DFT results

Sc2RhZn (Fm-3m, no. 225); r²SCAN; volume-normalised absorption cross-section of a small spherical particle in water over 400–700 nm: 19 μm²/μm³; volume-normalised absorption cross-section of a small spherical particle in water over 700–1350 nm: 10 μm²/μm³
Ba5Sr12Ca (Cmmm); r²SCAN; energy above the convex hull: 7 meV per atom; energy of cohesion: 1.88 eV atom⁻¹; calculated density: 2.80 g/cm3
SrAuZn (C2/m, no. 12); r²SCAN; calculated E_gap: 0.00 eV
Na2TlTbCl6 (R3, no. 146); r2SCAN+rVV10; electron band mass: 4.20 m₀